crystal	space group	system	theory	result	measured
rock-salt niobium(IV) carbide	-	uniaxial strain ε = -1.2% along [110]	DFT (PBEsol)	theoretical energy gap 0.00 eV	unstrained NbC (NaCl type, Fm-3m): band gap = 0 eV (a metal, no gap)
KPt₂ScS₆	C2/m	-	r2SCAN meta-GGA	shear modulus G 14 GPa; elastic modulus (E) 37 GPa	-
Ca₃Cu₂Al₇	R3̄m	-	r2SCAN meta-GGA	volume per atom 19.1 Å³/atom	-
CsRbS	F4̄3m	-	derived from G0W0 with the Bethe-Salpeter equation (from r2SCAN)	theoretical absolute difference between the optical band gap and 3.1 eV 0.12 eV	-
Ruddlesden-Popper distrontium titanate	I4/mmm	-2% biaxial strain parallel to (001)	r2SCAN meta-GGA	theoretical lowest direct bandgap 2.701 eV	-
Al₃P₂Sb	I4̄m2	-	DFT (PBEsol)	volume per atom 23.1 Å³/atom	-
AlBNP	P3m1	uniaxial strain ε = -1% along [11̄00]	HSE06 hybrid DFT	theoretical lowest direct bandgap 2.165 eV	-
Ag₂Cu₂Al	I4mm	-	DFT (PBEsol)	volume per atom 14.1 Å³/atom	-
face-centered cubic elemental silver	-	-	rev-vdW-DF2	DOS at the Fermi level 0.263 states/eV per atom; mean magnitude of the group velocity on the Fermi surface 14.35 10⁵ m/s	-
CoO(OH)	Pca21	-	HSE06 hybrid DFT	theoretical minimum direct band gap 3.73 eV	-
GdRh₆SnB₂	P4/mmm	-	r2SCAN meta-GGA	crystallographic density D_x 10.61 g/cm³; atomization energy per atom 5.84 eV/atom; DOS at the Fermi level 0.49 per eV per atom	-
HfZrS₃Se	P3m1	uniaxial strain ε = +1% along [0001]	MACE-MPA-0+D3(BJ) (machine-learned potential)	lowest zone-center optical phonon frequency (negative if imaginary) 22.11 cm^-1	-